DFT (r2SCAN) predicts that Y11Pt4Al9 (Cmmm) has a volume of 22.6 Å³ per atom.

HSE06 with spin–orbit coupling predicts that hole transport in C16H8Cl2Cu2N4O2 (P-1) (remark: The holes are so heavy that they may hop rather than move in bands, which the calculation assumes) has a Seebeck coefficient at 900 K (doping 1e+18 per cm³) of 368 μV/K, a Seebeck coefficient at 900 K (doping 1e+19 per cm³) of 459 μV/K, a Seebeck coefficient at 900 K (doping 1e+20 per cm³) of 378 μV/K and a Seebeck coefficient at 900 K (doping 1e+21 per cm³) of 178 μV/K.

DFT (r2SCAN) gives Cs5KF6 (C2/m) an energy above hull of 14 meV/atom, a cohesive energy of 3.65 eV/atom and a density of 4.40 g/cm³.

DFT-PBEsol predicts that SrPb3S4 (R-3m) (remark: doubtful) has a static dielectric constant of 59.8.